r²SCAN gives Ta4Mo5 (P-3m1) a volume per atom of 16.5 Å³/atom. r²SCAN predicts that Rb7Au4H (No. 12) has a volume per atom of 39.4 Å³/atom. GGA-PBEsol gives Ga4NPAs2 (No. 6) a volume per atom of 18.8 Å³/atom. r²SCAN predicts that Y2MoN4 (No. 139) has a volume per atom of 13.0 Å³/atom. r²SCAN+SOC predicts that Zn3HgS3Se (No. 38) has a volume per atom of 21.8 Å³/atom. r²SCAN predicts that Zr3Cu5 (Cmce) (no spin) has a volume per atom of 16.0 Å³/atom. GGA-PBEsol predicts that CaLaZn (No. 107) has a volume per atom of 28.9 Å³/atom. r²SCAN gives Ca2NiIrN2 (No. 47) a volume per atom of 15.6 Å³/atom.